Compound	Symmetry	System	Theory	Remark	Result
a-Si32C63H5 (2.462 g/cm3)	-	-	r2SCAN+rVV10	a learned potential made the glass; this method failed its lab check; its conductivities tend to be low	κ at room temperature in the Allen-Feldman model 1.06 W m⁻¹ K⁻¹; 300 K thermal diffusivity 0.552 mm²/s
rhombohedral NaHf3N4	R-3m, #166	-	r²SCAN	-	cell volume per atom 12.3 Å3/atom
orthorhombic Ca7Ge3O2	Cmmm, #65	(010) face	r²SCAN	on (010), N next to Ca, H to Ge	energy of dissociatively adsorbed NH3 with adjacent fragments, using the r²SCAN functional -0.49 eV
rhombohedral BiMg2GaO6	R3, #146	-	r²SCAN	-	modulus of elasticity in shear 85.8 GPa; elastic modulus 219 GPa; ν 0.28; mass per unit volume 6.43 g/cm^3; K 163 GPa; Ranganathan–Ostoja-Starzewski anisotropy index 0.16
cubic Hf2MoPt	Fm-3m, #225	-	PBEsol	-	E_f -0.62 eV atom⁻¹
cubic LaCu4Ag	F-43m, #216	-	r²SCAN	-	Cu–Cu nearest-neighbor distance 2.52 angstrom; nearest-neighbour Cu–Ag distance 3.00 angstrom; nearest-neighbour La–Cu distance 3.01 angstrom
hexagonal LiIBr2	P6_3/mmc, #194	uniaxial ε_[1-100] = +2%, ε_⊥ = 0	PBEsol	without LO-TO splitting	highest phonon wavenumber at q = 0 (without LO–TO splitting) 251 cm⁻¹
rhombohedral GaInS2	R3m, #160	-	r²SCAN	-	cell volume per atom 21.8 Å3/atom
orthorhombic Ca7SnN6	Ibam, #72	-	r²SCAN	-	cell volume per atom 16.9 Å3/atom
LaAgZn11	C2/m	-	r²SCAN	-	unscreened free-electron (Drude) plasma energy 5.31 eV; lowest of the three principal unscreened plasma energies 4.41 eV; lowest plasmon energy 12.04 eV; plasmonic FOM (−Re ε/Im ε) at 633 nm 0.39; percentage of solar radiation absorbed by an opaque slab 29 %; daylight transmission at 10 nm thickness 13 %
monoclinic ZrTiNi2Sn2	Pm, #6	-	r²SCAN	-	single-crystal elastic constant C44 71.1 GPa; single-crystal elastic constant C55 71.6 GPa; single-crystal elastic constant C66 87.0 GPa; single-crystal elastic constant C15 0.1 GPa; single-crystal elastic constant C25 0.0 GPa; single-crystal elastic constant C35 -0.1 GPa
orthorhombic Ni8GeP2	Immm, #71	-	r²SCAN	-	3p-projected electron count per P site in the occupied bands 3.8; band center ε_3p − E_F of occupied P states -6.03 eV
Y2Ni2Ga	Immm	+1.5% biaxial strain in the (001) plane	PET-OMat-S (machine-learned potential)	-	lowest optical phonon frequency at Γ (imaginary shown as negative) 114.0 cm⁻¹
a-Si0.57Sc0.24La0.19O1.148N0.425	-	-	r²SCAN	a learned potential made the glass	form. energy -2.717 eV atom⁻¹
monoclinic CuNiCoF6	C2/c, #15	-	r2SCAN+U	-	magnetization M 0.44 μB/atom
trigonal Sn3Ge2Se10	P-3m1, #164	-	rVV10	-	lowest optical phonon frequency at Γ (imaginary shown as negative) -25.45 cm⁻¹